Computed values

| compound | symmetry | theory | remark | result |
|---|---|---|---|---|
| BaAu3Ge | I4mm | r2SCAN | - | unit-cell volume (Z = 2) 234.6 Å³ |
| ordered Sn₀.₂Ge₀.₈Se | #71 | r2SCAN | - | volume of the unit cell (20 atoms) 464.4 Å³; volume per atom 23.22 Å³ |
| Ag₂S | #225 | PBE+D3 | - | unit cell volume 234.1 Å³; number of formula units Z 4 |
| FeIr₃ | #221 | PBEsol | not the ground state; doubtful | volume of the unit cell (Z = 1) 52.45 Å³ |
| TlYbSe₂ | #166 | r²SCAN+rVV10 | - | unit cell volume (hexagonal axes) 331.4 Å³; number of atoms in the cell 12; volume per atom 27.62 Å³ |
| Pb₂TiRuO₆ | #6 | SevenNet-0+D3(BJ) (machine-learned potential) | - | conventional cell volume 137.1 Å³; number of atoms in the cell 10 |
| BaGa₂Te₄ | #66 | PBEsol | - | unit cell volume 949.6 Å³; number of atoms in the cell 28; volume per atom 33.92 Å³ |
| RuO₂ | #60 | r²SCAN+rVV10 | - | unit cell volume 123.1 Å³; number of formula units Z 4 |
| In15IrSe16S8 | Cm | r²SCANh | - | unit cell volume 2685 Å³; number of atoms in the cell 80 |
| LaPdGa₂Si | #44 | HSE06 | - | cell volume 189.6 Å³; number of atoms in the cell 10 |
| Zr₃Mn₃Sn₂Si | #189 | r2SCAN | - | volume of the conventional unit cell 169.7 Å³; number of atoms in the cell 9 |
| Rb₂PtSn₃ | #189 | r²SCAN+rVV10 | - | volume of the conventional unit cell (6 atoms) 216.4 Å³ |
| Sr5B2C4 | P4/m | r²SCAN+rVV10 | - | cell volume V (11 atoms) 224.9 Å³; volume per atom 20.45 Å³ |
| Hf₂Pd₃Au₃ | #155 | r2SCAN | - | conventional cell volume (hexagonal axes, 24 atoms) 412.8 Å³ |
| Li₄Sr₃Sb₄ | #71 | r2SCAN | - | conventional cell volume (22 atoms) 576.4 Å³ |
| Ga₂AsN | #115 | MS-B86bl | - | unit cell volume 66.70 Å³; number of formula units Z 1 |